Simulation summary

S substituting for O (site 2 of 4) in IrBi3O7 [Cmcm] (1 in 28) was studied in r2SCAN meta-GGA, where its density of electronic states g(E) within roughly 0.4 eV on either side of the Fermi level equals 0.339 states/eV per atom.

Sn$_4$Pd$_2$Y$_3$ [C2/m] was studied in r2SCAN meta-GGA, where its D(E$_F$) equals 0.57 per eV per atom.

VHgTlCl$_4$ [P2$_1$/m] was studied in r²SCAN+U+rVV10, where its magnetization M equals 0.29 μB/atom.

r-Al$_2$Ti was studied in r2SCAN meta-GGA, where its E$_f$ equals -0.47 eV atom⁻¹.

Within r²SCAN+rVV10, C4H2KN3O [P21/c] is found to have a CBM effective mass of 8.90 m_e.

HfBa$_2$O$_4$ [Pbam] was studied in r2SCAN meta-GGA, where its slope of E$_g$ versus pressure equals 3.1 meV/GPa, its computed bandgap volume deformation potential α$_V$ equals -0.33 eV, its computed slope of the minimum direct gap vs. ln(V/V$_0$) equals -1.25 eV and its bulk modulus −V(∂P/∂V) equals 106 GPa.

PaAgO$_3$ [R$\bar{3}$c] was studied in r²SCAN+rVV10, where its volumetric mass density equals 8.77 g/cc and its cohesive energy of the solid equals 6.46 eV atom⁻¹.

Within SevenNet-0 (machine-learned potential), CsAgF4 [P4/mmm] (remark: without LO-TO splitting) is found to have an ω$_{max}$(Γ) of 473 cm^-1.

Within r²SCAN+U, cobalt borate phosphate [Cm] is found to have a magnetization M of 0.00 μB/atom.

B$_7$P$_2$Bi$_3$Sb$_2$ [R3m] (at 7.5 gigapascals) was studied in r2SCAN meta-GGA, where its atomic volume equals 16.2 Å3/atom.

A15 Mo3Al [Pm-3n] was studied in LAK, where its a equals 5.001 Å. Measurements on it find a = 4.95 Å (A15).

An atomically thin sheet of boron monoselenide (two monolayers stacked with a 180° twist, selenium above boron) was studied in N12-SX, where its E$_{vac}$ − E$_{CBM}$ equals 2.57 eV.